DFT results

LiTaH$_{4}$ (P4/mmm), element: H by PET-MAD, harmonic, on a structure that the potential relaxed and DFT didn't => ω$_{upper}$/ω$_{lower}$ of the lowest phonon gap (MLIP, 1 if none) 1.33, zero-point vibrational energy (ZPVE) from a machine-learning interatomic potential 166.1 meV per atom, vibrational entropy at 298 K from a machine-learning potential 60.0 J/(mol K), MLIP-predicted mean hydrogen phonon frequency 1229 cm^-1, force constant averaged over H atoms (ML potential) 94 N/m, single-axis rms vibrational amplitude of hydrogen at 0 K with a machine learning interatomic potential 0.1218 angstrom
ZnOH2I2 (P21) by a learned potential, harmonic, on a structure that the potential relaxed and DFT didn't => ω$_{upper}$/ω$_{lower}$ of the lowest phonon gap (MLIP, 1 if none) 1.15, zero-point vibrational energy (ZPVE) from a machine-learning interatomic potential 120.4 meV per atom, vibrational entropy at 298 K from a machine-learning potential 201.6 J/(mol K)
CaCN2 (I4/mcm) by a learned potential, harmonic, on a structure that the potential relaxed and DFT didn't => ω$_{upper}$/ω$_{lower}$ of the lowest phonon gap (MLIP, 1 if none) 1.57, zero-point vibrational energy (ZPVE) from a machine-learning interatomic potential 102.4 meV per atom, vibrational entropy at 298 K from a machine-learning potential 69.2 J/(mol K) [measured: CaCN2 (F5_1, R-3m): standard entropy 81.6 J/(mol K) (298 K)]
MoGeSi (P4/nmm), element: Ge by a learned potential, harmonic, on a structure that the potential relaxed and DFT didn't => ω$_{upper}$/ω$_{lower}$ of the lowest phonon gap (MLIP, 1 if none) 1, zero-point vibrational energy (ZPVE) from a machine-learning interatomic potential 48.5 meV per atom, vibrational entropy at 298 K from a machine-learning potential 69.6 J/(mol K), MLIP-predicted mean germanium phonon frequency 181 cm^-1, single-axis rms vibrational amplitude of germanium at 298 K with a machine learning interatomic potential 0.063 angstrom
IrSbS (Pmn21), element: Sb by a learned potential, harmonic, on a structure that the potential relaxed and DFT didn't => ω$_{upper}$/ω$_{lower}$ of the lowest phonon gap (MLIP, 1 if none) 1.06, zero-point vibrational energy (ZPVE) from a machine-learning interatomic potential 40.5 meV per atom, vibrational entropy at 298 K from a machine-learning potential 83.1 J/(mol K), MLIP-predicted mean antimony phonon frequency 183 cm^-1, single-axis rms vibrational amplitude of antimony at 298 K with a machine learning interatomic potential 0.058 angstrom
Rb$_{2}$Ag$_{2}$ZrS$_{4}$ (C222), element: Rb by a learned potential, harmonic, on a structure that the potential relaxed and DFT didn't => ω$_{upper}$/ω$_{lower}$ of the lowest phonon gap (MLIP, 1 if none) 1.07, zero-point vibrational energy (ZPVE) from a machine-learning interatomic potential 29.1 meV per atom, vibrational entropy at 298 K from a machine-learning potential 358.2 J/(mol K), MLIP-predicted mean rubidium phonon frequency 64 cm^-1, single-axis rms vibrational amplitude of rubidium at 298 K with a machine learning interatomic potential 0.175 angstrom
AgScTe$_{2}$ (R3m), element: Ag by PET-OMAD, harmonic (on a structure that the potential relaxed and DFT didn't) => ω$_{upper}$/ω$_{lower}$ of the lowest phonon gap (MLIP, 1 if none) 1.06, zero-point vibrational energy (ZPVE) from a machine-learning interatomic potential 21.6 meV per atom, vibrational entropy at 298 K from a machine-learning potential 175.2 J/(mol K), lattice specific heat C$_{v}$ at 298 K (harmonic phonons, ML potential) 96.8 J/(mol K), MLIP-predicted mean silver phonon frequency 85 cm^-1, single-axis rms vibrational amplitude of silver at 298 K with a machine learning interatomic potential 0.155 angstrom
Na$_{2}$AgI$_{4}$ (Cm) by PET-MAD, harmonic, on a structure that the potential relaxed and DFT didn't => ω$_{upper}$/ω$_{lower}$ of the lowest phonon gap (MLIP, 1 if none) 1.08, zero-point vibrational energy (ZPVE) from a machine-learning interatomic potential 15.2 meV per atom, vibrational entropy at 298 K from a machine-learning potential 366.8 J/(mol K)
ZrVF$_{6}$ (Fm-3m) by PET-OMat, harmonic (on a structure that the potential relaxed and DFT didn't) => ω$_{upper}$/ω$_{lower}$ of the lowest phonon gap (MLIP, 1 if none) 1.07, zero-point vibrational energy (ZPVE) from a machine-learning interatomic potential 49.3 meV per atom, vibrational entropy at 298 K from a machine-learning potential 212.0 J/(mol K), lattice specific heat C$_{v}$ at 298 K (harmonic phonons, ML potential) 168.8 J/(mol K)
TlPbBiF6 (P3) by a learned potential, harmonic, on a structure that the potential relaxed and DFT didn't => ω$_{upper}$/ω$_{lower}$ of the lowest phonon gap (MLIP, 1 if none) 1, zero-point vibrational energy (ZPVE) from a machine-learning interatomic potential 32.4 meV per atom, vibrational entropy at 298 K from a machine-learning potential 325.8 J/(mol K)
RbFe$_{2}$Te$_{3}$ (Cmcm) by PET-OMat, harmonic, on a structure that the potential relaxed and DFT didn't => ω$_{upper}$/ω$_{lower}$ of the lowest phonon gap (MLIP, 1 if none) 1.13, zero-point vibrational energy (ZPVE) from a machine-learning interatomic potential 20.7 meV per atom, vibrational entropy at 298 K from a machine-learning potential 286.2 J/(mol K)
Au$_{3}$TlBi$_{2}$ (P-6m2) by PET-MAD, harmonic (on a structure that the potential relaxed and DFT didn't) => ω$_{upper}$/ω$_{lower}$ of the lowest phonon gap (MLIP, 1 if none) 1, zero-point vibrational energy (ZPVE) from a machine-learning interatomic potential 12.3 meV per atom, vibrational entropy at 298 K from a machine-learning potential 345.6 J/(mol K), lattice specific heat C$_{v}$ at 298 K (harmonic phonons, ML potential) 148.2 J/(mol K)
Pb$_{2}$GaCl$_{7}$ (Pmn2$_{1}$) by a learned potential, harmonic, on a structure that the potential relaxed and DFT didn't => ω$_{upper}$/ω$_{lower}$ of the lowest phonon gap (MLIP, 1 if none) 1.03, zero-point vibrational energy (ZPVE) from a machine-learning interatomic potential 26.5 meV per atom, vibrational entropy at 298 K from a machine-learning potential 422 J/(mol K)
LaPrAl$_{2}$ (Fm-3m) by a learned potential, harmonic, on a structure that the potential relaxed and DFT didn't => ω$_{upper}$/ω$_{lower}$ of the lowest phonon gap (MLIP, 1 if none) 1.53, zero-point vibrational energy (ZPVE) from a machine-learning interatomic potential 27.8 meV per atom, vibrational entropy at 298 K from a machine-learning potential 150.8 J/(mol K)
Co3(PO4)2(OH)2 (P-1) by PET-OMat, harmonic, on a structure that the potential relaxed and DFT didn't => ω$_{upper}$/ω$_{lower}$ of the lowest phonon gap (MLIP, 1 if none) 1.39, zero-point vibrational energy (ZPVE) from a machine-learning interatomic potential 113.4 meV per atom, vibrational entropy at 298 K from a machine-learning potential 231 J/(mol K)
SrPd2H3 (Immm) by a learned potential, harmonic, on a structure that the potential relaxed and DFT didn't => ω$_{upper}$/ω$_{lower}$ of the lowest phonon gap (MLIP, 1 if none) 1.92, zero-point vibrational energy (ZPVE) from a machine-learning interatomic potential 76.0 meV per atom, vibrational entropy at 298 K from a machine-learning potential 144.6 J/(mol K)
CuScTi2S6 (R-3), element: Cu by PET-MAD, harmonic (on a structure that the potential relaxed and DFT didn't) => ω$_{upper}$/ω$_{lower}$ of the lowest phonon gap (MLIP, 1 if none) 1, zero-point vibrational energy (ZPVE) from a machine-learning interatomic potential 38.5 meV per atom, vibrational entropy at 298 K from a machine-learning potential 300 J/(mol K), lattice specific heat C$_{v}$ at 298 K (harmonic phonons, ML potential) 227 J/(mol K), MLIP-predicted mean copper phonon frequency 55 cm^-1, single-axis rms vibrational amplitude of copper at 298 K with a machine learning interatomic potential 0.241 angstrom
RbK4Cl5 (Pmmn) by PET-OMat, harmonic, on a structure that the potential relaxed and DFT didn't => ω$_{upper}$/ω$_{lower}$ of the lowest phonon gap (MLIP, 1 if none) 1, zero-point vibrational energy (ZPVE) from a machine-learning interatomic potential 18.8 meV per atom, vibrational entropy at 298 K from a machine-learning potential 451 J/(mol K)
ZnCoTe$_{2}$O$_{6}$ (P2$_{1}$/c) by PET-OMat, harmonic (on a structure that the potential relaxed and DFT didn't) => ω$_{upper}$/ω$_{lower}$ of the lowest phonon gap (MLIP, 1 if none) 1.24, zero-point vibrational energy (ZPVE) from a machine-learning interatomic potential 54.2 meV per atom, vibrational entropy at 298 K from a machine-learning potential 244 J/(mol K), lattice specific heat C$_{v}$ at 298 K (harmonic phonons, ML potential) 206 J/(mol K)
TaMoRuSb (P4/nmm), element: Sb by a learned potential, harmonic, on a structure that the potential relaxed and DFT didn't => ω$_{upper}$/ω$_{lower}$ of the lowest phonon gap (MLIP, 1 if none) 1, zero-point vibrational energy (ZPVE) from a machine-learning interatomic potential 29.2 meV per atom, vibrational entropy at 298 K from a machine-learning potential 137.2 J/(mol K), MLIP-predicted mean antimony phonon frequency 159 cm^-1, single-axis rms vibrational amplitude of antimony at 298 K with a machine learning interatomic potential 0.062 angstrom
BiRhO$_{3}$ (Pnma) by a learned potential, harmonic, on a structure that the potential relaxed and DFT didn't => ω$_{upper}$/ω$_{lower}$ of the lowest phonon gap (MLIP, 1 if none) 1, zero-point vibrational energy (ZPVE) from a machine-learning interatomic potential 59.2 meV per atom, vibrational entropy at 298 K from a machine-learning potential 112.5 J/(mol K)
Nb3Mo3BeSn2 (P-62m), element: Sn by a learned potential, harmonic, on a structure that the potential relaxed and DFT didn't => ω$_{upper}$/ω$_{lower}$ of the lowest phonon gap (MLIP, 1 if none) 2.25, zero-point vibrational energy (ZPVE) from a machine-learning interatomic potential 40.6 meV per atom, vibrational entropy at 298 K from a machine-learning potential 261.0 J/(mol K), MLIP-predicted mean tin phonon frequency 161 cm^-1, single-axis rms vibrational amplitude of tin at 298 K with a machine learning interatomic potential 0.065 angstrom
TiRuAs (Pnma) by PET-MAD, harmonic (on a structure that the potential relaxed and DFT didn't) => ω$_{upper}$/ω$_{lower}$ of the lowest phonon gap (MLIP, 1 if none) 1.04, zero-point vibrational energy (ZPVE) from a machine-learning interatomic potential 34.3 meV per atom, vibrational entropy at 298 K from a machine-learning potential 92.4 J/(mol K), lattice specific heat C$_{v}$ at 298 K (harmonic phonons, ML potential) 69.6 J/(mol K)
Sc$_{3}$RuC$_{4}$ (Immm), element: Ru by a learned potential, harmonic, on a structure that the potential relaxed and DFT didn't => ω$_{upper}$/ω$_{lower}$ of the lowest phonon gap (MLIP, 1 if none) 1.16, zero-point vibrational energy (ZPVE) from a machine-learning interatomic potential 77.7 meV per atom, vibrational entropy at 298 K from a machine-learning potential 127.2 J/(mol K), MLIP-predicted mean ruthenium phonon frequency 190 cm^-1, single-axis rms vibrational amplitude of ruthenium at 298 K with a machine learning interatomic potential 0.098 angstrom